DFT results

At the r2SCAN level, Rb3Ga2F9 [P63/mmc] shows a unit cell volume of 475.7 Å³, a number of formula units Z of 2 and a volume per atom of 16.99 Å³.
At the r²SCAN+rVV10 level, ordered In₀.₅Ga₂.₅S₄ [#9] shows a unit cell volume (56 atoms) of 1270 Å³.
At the PET-MAD-S 1.6 (machine-learned potential) level, Al₄Zr₂C₅ [#166] shows a unit cell volume (hexagonal axes) of 397.9 Å³ and a number of formula units Z of 3.
At the PBEsol level, MgCu₂SiS₂Se₂ [#42] shows a unit cell volume of 635.1 Å³, a number of atoms in the cell of 32 and a volume per atom of 19.85 Å³.